Compound, Space group, Theory, Net moment [μB/formula unit]
ZnNaAs, No. 194, r2SCAN+rVV10, 0.00